DFT results

Mn6Se4TeS (space group Cm)
functional: r2SCAN meta-GGA
unit cell volume (24 atoms): 631.6 Å³

ReMo3SSe7 (space group Pm)
functional: rev-vdW-DF2
unit cell volume: 240.9 Å³
number of formula units Z: 1

YPt2Ge2 (space group I4/mmm)
functional: HSE06 hybrid DFT
unit cell volume (Z = 2): 184.3 Å³
volume per atom: 18.43 Å³

MgZnIn2N2S2 (space group Pca21)
functional: r2SCAN meta-GGA
unit cell volume: 574.1 Å³
number of formula units Z: 4